compound  space group  theory  remark  equilibrium electron-hole pair density of the undoped crystal at 300 K [per cm³]  equilibrium electron-hole pair density of the undoped crystal at 600 K [per cm³]  equilibrium electron-hole pair density of the undoped crystal at 900 K [per cm³]
Cu2CdSnSe3S  Cm, monoclinic  r²SCAN+SOC  The undoped crystal's own electrons and holes change the coefficient by 10 μV/K or more up to 10¹⁹ per cm³ at 300 K, up to 10²⁰ at 600 K and up to 10²⁰ at 900 K, and the second set's often at heavier doping and lower temperature too. Those values, of which some even have their sign reversed, hang on the gap, and on giving electrons and holes the same relaxation time. r2SCAN usually makes a gap too narrow. HSE06 gives these bands a gap of 0.71 eV  7.3e+17  4.8e+18  1.5e+19